Simulation summary

AsS$_5$F in P1, triclinic
functional: r²SCAN and r²SCAN+rVV10
remark: signs depend on the cell's orientation
ionic contribution to the Pockels coefficient r$_{31}$: -0.32 pm/V
ionic contribution to the Pockels coefficient r$_{53}$: -1.17 pm/V
ionic contribution to the Pockels coefficient r$_{51}$: -0.50 pm/V
ionic contribution to the Pockels coefficient r$_{33}$: -1.57 pm/V
ionic contribution to the Pockels coefficient r$_{32}$: 2.60 pm/V
ionic contribution to the Pockels coefficient r$_{13}$: -0.16 pm/V

MgGa2O4 in P4122
functional: r2SCAN
remark: signs depend on the cell's orientation
ionic contribution to the Pockels coefficient r$_{41}$: 0.02 pm/V

chalcopyrite MgGeSb$_2$
functional: r²SCAN and r²SCAN+rVV10
remark: signs depend on the cell's orientation
ionic contribution to the Pockels coefficient r$_{63}$: 0.95 pm/V
ionic contribution to the Pockels coefficient r$_{41}$: 0.78 pm/V

Zn$_2$Mo$_3$O$_8$ in P6$_3$mc, hexagonal
functional: r²SCAN and r²SCAN+U
remark: signs depend on the cell's orientation
ionic contribution to the Pockels coefficient r$_{51}$: 2.11 pm/V
ionic contribution to the Pockels coefficient r$_{13}$: 1.18 pm/V
ionic contribution to the Pockels coefficient r$_{33}$: 1.83 pm/V

PbBAsO$_5$ in P3$_1$, trigonal
functional: r2SCAN
remark: signs depend on the cell's orientation
ionic contribution to the Pockels coefficient r$_{33}$: -1.20 pm/V
ionic contribution to the Pockels coefficient r$_{22}$: 0.53 pm/V
ionic contribution to the Pockels coefficient r$_{11}$: -0.63 pm/V
ionic contribution to the Pockels coefficient r$_{41}$: 0.30 pm/V
ionic contribution to the Pockels coefficient r$_{51}$: -0.04 pm/V
ionic contribution to the Pockels coefficient r$_{13}$: -0.32 pm/V

ordered InSe$_{0.5}$S$_{0.5}$ in P3m1, trigonal
functional: r²SCAN and r²SCAN+rVV10
remark: signs depend on the cell's orientation
ionic contribution to the Pockels coefficient r$_{33}$: 0.14 pm/V
ionic contribution to the Pockels coefficient r$_{51}$: -4.43 pm/V
ionic contribution to the Pockels coefficient r$_{22}$: -4.09 pm/V
ionic contribution to the Pockels coefficient r$_{13}$: -0.57 pm/V